First-principles data

Co6NbTi in P-6m2
functional: PBEsol
E_f: -0.2 eV atom⁻¹

tetragonal lithium indium oxide
functional: PBE
remark: doubtful: it includes the strain energy of another functional's geometry
E_f: -1.7 eV atom⁻¹

InScLaN3 in I4mm
functional: r²SCAN
remark: doubtful: it includes the strain energy of another functional's geometry
E_f: -1.1 eV atom⁻¹

TbGaWO6 in P21, no spin
functional: r2SCAN+U
E_f: -2.7 eV atom⁻¹

chalcopyrite manganese germanium diarsenide
functional: r²SCAN
E_f: -0.2 eV atom⁻¹

delafossite copper gallium oxide in R-3m
functional: WC
remark: doubtful: it includes the strain energy of another functional's geometry
E_f: -1.4 eV atom⁻¹

Al2MgSi2 in P-3m1
functional: r²SCAN
E_f: 0.0 eV atom⁻¹

Sc2CuKSe4 in Cmcm
functional: r2SCAN+rVV10
E_f: -1.6 eV atom⁻¹

lithium borohydride in F-43m
functional: r2SCAN+rVV10
E_f: -0.3 eV atom⁻¹
experiment: LiBH4 (Pnma): formation enthalpy = -190.8 kJ/mol (298 K)

strontium disulfate in Pmn21
functional: r2SCAN+rVV10
E_f: -1.9 eV atom⁻¹

LiB3 in I4/mcm
functional: r²SCAN
E_f: -0.3 eV atom⁻¹

InCu2Sb in P-6m2
functional: PBEsol
E_f: 0.0 eV atom⁻¹

AlCmO3 in R-3c
functional: r²SCAN
E_f: -3.5 eV atom⁻¹

Os3Ti2Hf in P4/mmm
functional: r²SCAN
E_f: -0.8 eV atom⁻¹

VZrSi2 in P4/mmm
functional: LDA
E_f: -0.2 eV atom⁻¹

Sn2CuPtLa in P4/nmm
functional: r²SCAN
E_f: -0.8 eV atom⁻¹